Computed values

C22H42Si2 (P-1, triclinic); r2SCAN+rVV10; Vzz(Si) 4.16 ×10²¹ V/m²; Si quadrupolar asymmetry parameter ηQ 0.11
trirutile-type LiV2F6; r2SCAN+U; bulk modulus B 89 GPa
Ta-Zn compound TaZn (P4/mmm, tetragonal); DFT-r2SCAN; bulk modulus B 158 GPa
AlSiO3 (P-31m, trigonal); MS-PBEl; E_form -2.68 eV atom⁻¹
Mg2AsN3 (Cmc21, orthorhombic), O-on-N substitution, site 8b, x/a = 0.15, y/b = 0.19, z/c = 0.41; r2SCAN with HSE06 band edges; ε(1−/1+) − Ev 3.07 eV; Ec − ε(1−/1+) 1.03 eV
silver copper fluoride Ag3CuF6 (R-3, rhombohedral); DFT-HSE06; calculated direct band gap 1.69 eV
V4AlC2P (P-6m2, hexagonal); DFT-PBEsol; lowest optical phonon frequency at Γ (imaginary shown as negative) 140.1 cm⁻¹; phonon-induced electrical resistivity parallel to the basal plane at room temperature 11.73 micro-ohm cm; 300 K lattice-scattering resistivity along c 48.44 micro-ohm cm; λ 0.151; electronic mean free path at room temperature 12.60 nm
γ-ZrNiH3; r2SCAN + spin-orbit coupling (remark: The undoped crystal's own electrons and holes change the coefficient by 10 μV/K or more up to 10²¹ per cm³ at 300 K, up to 10²¹ at 600 K and up to 10²¹ at 900 K, and the second set's often at heavier doping and lower temperature too. Those values hang on the overlap, and on giving electrons and holes the same relaxation time. r2SCAN can close a real gap); undoped thermopower at room temperature with ∇T along a 8 μV K⁻¹; undoped thermopower at 600 K with ∇T along a 16 μV K⁻¹; undoped thermopower at 900 K with ∇T along a 23 μV K⁻¹; b-axis Seebeck coefficient αb (undoped, T = 300 K) -9 μV K⁻¹; b-axis Seebeck coefficient αb (undoped, T = 600 K) -17 μV K⁻¹; b-axis Seebeck coefficient αb (undoped, T = 900 K) -23 μV K⁻¹
Ag-In-Sn compound AgInSn (P2/m, monoclinic); DFT-r2SCAN (remark: doubtful); DOS within ~0.2 eV of EF 0.393 states/eV per atom
silver mercury fluoride AgHgF4 (I4/mcm, tetragonal); DFT-r2SCAN; isochoric specific heat capacity (298 K) 0.352 kJ/(kg K)
SrMnSbF (P4/nmm); DFT-r2SCAN; phonon mean-free-path at a normalised accumulated thermal conductivity of 0.5 at room temperature (Peierls–Boltzmann equation, r²SCAN) 20.5 nm; four-phonon (4ph) share of scattering among the phonons responsible for heat transport at room temperature from the Peierls–Boltzmann equation in r2SCAN 7.6 %
Ti-Mn-Co compound Ti2Mn3Co (R-3m, rhombohedral); DFT-r2SCAN; plasma energy 3.33 eV; RMS Fermi velocity 2.80 ×10⁵ m/s; ρ0 × λ 14.7 ×10⁻¹⁶ Ω m²; ωp,min 3.23 eV; maximum Drude plasma frequency 3.52 eV; ρ × λ (best axis) 14.1 ×10⁻¹⁶ Ω m²
lanthanum zinc telluride La5ZnTe4 (I4/m, tetragonal); r2SCAN+rVV10; reflection dip wavelength λ_dip 510 nm; dip reflectivity R_dip 17 %
La2Sc2CBi2 (I4/mmm, tetragonal); r2SCAN+rVV10; volume 25.5 Å³/atom
Na3Ga(HPO4)(PO4)(OH) (C2/m, monoclinic); DFT-r2SCAN; VB1–VB2 splitting 0.10 eV
NaInGeS4 (Cmcm, orthorhombic); r2SCAN+rVV10; c-axis hole effective mass 1.1 mₑ; a-axis hole effective mass 1.2 mₑ; hole mass along the b-axis 12 mₑ
WSe2/In2Se3-oct bilayer; HSE06 with r2SCAN's spin-orbit shift (remark: unreliable, as it has next to no gap); calculated energy gap of In2Se3-oct 1.504 eV; calculated energy gap of WSe2 1.720 eV
ordered Cd0.5Zn0.5Te (Cm, monoclinic), Te on the Zn site, Wyckoff site 2a, (x, y, z) = (0.75, 0, 0.42), atomic chemical potentials minimizing the defect formation energy; r2SCAN+rVV10 with HSE06 band edges; formation energy in the +2 charge state with the Fermi level at the valence band maximum 0.84 eV; formation energy in the +1 charge state with the Fermi level at the valence band maximum 0.88 eV; formation energy in the 0 charge state with the Fermi level at the valence band maximum 1.27 eV; formation energy in the -1 charge state with the Fermi level at the valence band maximum 2.23 eV; formation energy in the -2 charge state with the Fermi level at the valence band maximum 3.40 eV
amorphous Hf-doped Al2O3 (7 cation % Hf); r2SCAN+rVV10 (remark: a learned potential made the glass); average Born effective charge of Al 2.79 e; average Born effective charge of Hf 4.44 e; average Born effective charge of O -1.89 e
vacancy-ordered double perovskite caesium hafnium iodide; DFT-PBEsol; lowest optical phonon frequency at Γ (imaginary shown as negative) 14.81 cm⁻¹
cerium gadolinium chloride CeGdCl3 (C2/m, monoclinic); r2SCAN+U; energy above the convex hull 50 meV atom⁻¹; mass density 4.65 g/cm3
trigonal thallium(I) molybdate; r2SCAN shifted to the HSE06 gap; static index of refraction (electronic only) 2.13; high-frequency relative permittivity 4.53; refractive index at 589 nm 2.21; long-wavelength birefringence 0.001; birefringence (λ = 589 nm) 0.013; Abbe number 20
indium monosulfide (R-3m, rhombohedral); r2SCAN+rVV10; G 17.1 GPa; Young's modulus of elasticity 43.4 GPa; Poisson coefficient 0.27; mass density 4.61 g/cm3; bulk modulus B 28.8 GPa; universal anisotropy index (5G_V/GR + KV/KR − 6) 1.2; vs measured: InS (orthorhombic, Pnnm): density = 5.2 g/cm³ (298 K)
Fe5Al3B2 (P4/mbm); DFT-r2SCAN; E_form -0.16 eV atom⁻¹
C6H14N8NiO2 (P21/c, monoclinic), P = 8 GPa; DFT-HSE06; calculated minimum direct energy gap 2.777 eV
CsGa7 (R-3m), holes; HSE06 + spin-orbit coupling; thermoelectric power (TEP) at 600 K with doping of 1e+18 per cubic centimetre -44 μV K⁻¹; thermoelectric power (TEP) at 600 K with doping of 1e+19 per cubic centimetre -44 μV K⁻¹; thermoelectric power (TEP) at 600 K with doping of 1e+20 per cubic centimetre -44 μV K⁻¹; thermoelectric power (TEP) at 600 K with doping of 1e+21 per cubic centimetre 2 μV K⁻¹
lead tetraborate (Pmn21, orthorhombic); HSE06+D3; E_form -2.37 eV atom⁻¹; vs measured: formation enthalpy = -2858 kJ/mol (298 K)
bismuth copper fluoride BiCuF6 (R-3, rhombohedral); DFT-r2SCAN; elastic constant C15 -13.0 GPa
cubic antiperovskite lithium oxybromide, temperature: 300; Boltzmann equation in PBEsol; mean κL at room temperature (BTE, PBEsol) 5.09 W/mK; PBEsol Boltzmann-transport lattice thermal conductivity κl along the lowest-κ direction at room temperature 5.09 W/mK; PBEsol-BTE phonon thermal conductivity anisotropy factor (maximum/minimum) at room temperature 1.00; mean relative phonon linewidth at room temperature (BTE, PBEsol) 4.10 %; fraction of lattice thermal conductivity due to wave-like tunneling at room temperature from the Boltzmann transport equation with PBEsol 7.00 %
rubidium cerium uranium selenide Rb3Ce2USe6 (C2/m, monoclinic); r2SCAN+rVV10; average Bader volume of Rb 28.9 Å³; average Bader volume of Ce 21.8 Å³; average Bader volume of U 23.1 Å³; average Bader volume of Se 39.9 Å³
titanium manganese ruthenium antimonide TiMnRuSb (F-43m, cubic); DFT-r2SCAN (remark: signs depend on the cell's orientation); piezoelectric matrix element d14 (strain-charge form) -1.8 pC/N
In-Sn compound In3Sn (Pm-3m, cubic); DFT-r2SCAN; volume 26.5 Å³/atom